DFT-LDA gives Sb [I4₁/amd] a conventional cell volume of 112.2 Å³ and a number of atoms in the cell of 4.

r²SCAN+SOC predicts that TiWGe [P4/nmm] has a conventional cell volume of 92.06 Å³, a number of formula units Z of 2 and a volume per atom of 15.34 Å³.

GGA-PBEsol predicts that Sr₂SbI [R-3m] has a conventional cell volume (hexagonal axes) of 461.4 Å³, a number of formula units Z of 3 and a volume per atom of 38.45 Å³.

r²SCAN gives cubic BaFeO₃ [Pm-3m] a conventional cell volume of 61.12 Å³, a number of formula units Z of 1 and a volume per atom of 12.22 Å³.

PET-OMat-S (machine-learned potential) predicts that NaCl-type NpN has a conventional cell volume of 114.4 Å³, a number of atoms in the cell of 8 and a volume per atom of 14.29 Å³.

HSE06+D3(BJ) predicts that octafluoronaphthalene (C₁₀F₈) has a conventional cell volume of 460.1 Å³, a number of atoms in the cell of 36 and a volume per atom of 12.78 Å³.

r²SCAN+rVV10 predicts that AgZnInSe₃ [Cm] has a conventional cell volume of 309.1 Å³ and a number of formula units Z of 2.

r²SCAN predicts that Ac₃ScO₆ [P2₁/c] has a conventional cell volume of 331.0 Å³ and a number of formula units Z of 2.